Simulation summary

Pb2HgO2Cl2 [C2/m] / r2SCAN+rVV10 / gap slope with pressure: -122 meV/GPa / calculated gap slope with log volume: 4.81 eV / calculated least direct gap slope with log volume: 4.76 eV / hydrostatic bulk modulus: 39.3 GPa
monoclinic As2BaSb2Sr [#6] / r2SCAN+rVV10 / states at Fermi level with spin-orbit coupling: 0.29 per eV per atom
tetragonal KN2Nb [#92] / LAK / calculated least direct gap: 2.21 eV
Cd2SnGeP4 [I-4], holes / r2SCAN + spin-orbit coupling (remark: The undoped crystal's own electrons and holes change the coefficient by 10 μV/K or more up to 10¹⁸ per cm³ at 900 K, and the second set's often at heavier doping and lower temperature too. Those values hang on the gap, and on giving electrons and holes the same relaxation time. r2SCAN usually makes a gap too narrow. HSE06 gives these bands a gap of 1.44 eV) / Seebeck coefficient at 900 K (doping 1e+18 per cm³): 671 μV/K / Seebeck coefficient at 900 K (doping 1e+19 per cm³): 484 μV/K / Seebeck coefficient at 900 K (doping 1e+20 per cm³): 293 μV/K / Seebeck coefficient at 900 K (doping 1e+21 per cm³): 130 μV/K
NaCu2VO4 [I-42m] / r2SCAN+U+rVV10 / shear modulus: 22 GPa / Young's modulus: 62 GPa
rhombohedral CuS32Ti16 [#160] / DFT-r2SCAN / field gradient Vzz (Cu): 0.42 ×10²¹ V/m² / field gradient's asymmetry (Cu): 0.00 / quadrupole coupling size (Cu): 2.24 MHz / highest NQR line (Cu): 1.12 MHz
orthorhombic Ba2GaTe5Y [#36] / r2SCAN + spin-orbit coupling (remark: The undoped crystal's own electrons and holes change the coefficient by 10 μV/K or more up to 10¹⁸ per cm³ at 600 K and up to 10¹⁹ at 900 K, and the second set's often at heavier doping and lower temperature too. Those values, of which some even have their sign reversed, hang on the gap, and on giving electrons and holes the same relaxation time. r2SCAN usually makes a gap too narrow. HSE06 gives these bands a gap of 0.82 eV) / undoped conductivity over relaxation time (c, 300 K): 6.7e-05 ×10¹⁸ per Ω m s / undoped conductivity over relaxation time (c, 600 K): 0.023 ×10¹⁸ per Ω m s / undoped conductivity over relaxation time (c, 900 K): 0.20 ×10¹⁸ per Ω m s
hexagonal Al3CuLa3Pd2 [#189] / DFT-r2SCAN / permittivity at 633 nm (ε1): -3.8 / permittivity at 633 nm (ε2): 22
rhombohedral Cl6Cu2Mo [#148] / PBEsol+DMFT / largest lasting moment of a d shell in the paramagnet: 2.086 μB / largest instantaneous moment of a d shell: 2.546 μB
CoP2 [P21/c] / DFT-r2SCAN / field gradient Vzz (Co): -4.50 ×10²¹ V/m² / field gradient's asymmetry (Co): 0.88 / quadrupole coupling size (Co): 45.7 MHz / highest NQR line (Co): 8.98 MHz
trigonal InSe3Si [#162] / r2SCAN+rVV10 / mean Bader charge (In): 1.20 e / mean Bader charge (Si): 1.66 e / mean Bader charge (Se): -0.95 e
CaZnH4 [Cmcm] / r2SCAN shifted to the HSE06 gap / refractive index at long wavelengths: 1.90 / electronic permittivity: 3.62 / refractive index at 589 nm: 1.96 / birefringence at long wavelengths: 0.086 / birefringence at 589 nm: 0.098 / Abbe number: 21